DFT results

With r2SCAN+rVV10, we obtain for C11H11BF2O3S (P-1) a bulk over shear modulus of 2.76, a longitudinal sound speed of 3.40 km/s, a transverse sound speed of 1.68 km/s, a mean sound speed of 1.89 km/s, a Debye temperature of 264 K and a minimum lattice thermal conductivity of 0.83 W/(m K).
With r2SCAN meta-GGA, we obtain for mawsonite (Cu6Fe2SnS8) a bulk over shear modulus of 2.36, a longitudinal sound speed of 5.03 km/s, a transverse sound speed of 2.62 km/s, a mean sound speed of 2.93 km/s, a Debye temperature of 333 K and a minimum lattice thermal conductivity of 0.83 W/(m K).
Calculations on MnSc2TeO8 (Cmmm) with r2SCAN+U yield a bulk over shear modulus of 1.90, a longitudinal sound speed of 8.06 km/s, a transverse sound speed of 4.48 km/s, a mean sound speed of 4.99 km/s, a Debye temperature of 663 K and a minimum lattice thermal conductivity of 1.9 W/(m K).
With r2SCAN meta-GGA, we obtain for AgMgSe2 (P4/mmm) (remark: metallic, and in good metals electrons carry most of the heat) a bulk over shear modulus of 2.13, a longitudinal sound speed of 4.50 km/s, a transverse sound speed of 2.42 km/s, a mean sound speed of 2.70 km/s, a Debye temperature of 294 K and a minimum lattice thermal conductivity of 0.69 W/(m K).
With r2SCAN meta-GGA, we obtain for monazite-type LaVO4 a bulk over shear modulus of 2.48, a longitudinal sound speed of 5.67 km/s, a transverse sound speed of 2.90 km/s, a mean sound speed of 3.25 km/s, a Debye temperature of 403 K and a minimum lattice thermal conductivity of 1.1 W/(m K).
With r2SCAN+rVV10, we obtain for C12H22Br2 (C2/c) a bulk over shear modulus of 1.65, a longitudinal sound speed of 3.59 km/s, a transverse sound speed of 2.07 km/s, a mean sound speed of 2.30 km/s, a Debye temperature of 335 K and a minimum lattice thermal conductivity of 1.0 W/(m K).
With r2SCAN meta-GGA, we obtain for FeAl2 (Pnma) (remark: metallic, and in good metals electrons carry most of the heat) a bulk over shear modulus of 1.46, a longitudinal sound speed of 6.89 km/s, a transverse sound speed of 4.12 km/s, a mean sound speed of 4.56 km/s, a Debye temperature of 574 K and a minimum lattice thermal conductivity of 1.5 W/(m K).
Calculations on EuNi2As2 (I4/mmm) with r2SCAN meta-GGA (remark: metallic, and in good metals electrons carry most of the heat) yield a bulk over shear modulus of 1.80, a longitudinal sound speed of 4.28 km/s, a transverse sound speed of 2.42 km/s, a mean sound speed of 2.69 km/s, a Debye temperature of 313 K and a minimum lattice thermal conductivity of 0.77 W/(m K).